Simulation summary

At the r²SCAN level, hcp gallium shows a unit cell volume of 35.98 Å³ and a number of atoms in the cell of 2.
At the r²SCAN level, Fe2Al in I41/amd shows a unit cell volume (Z = 8) of 299.0 Å³.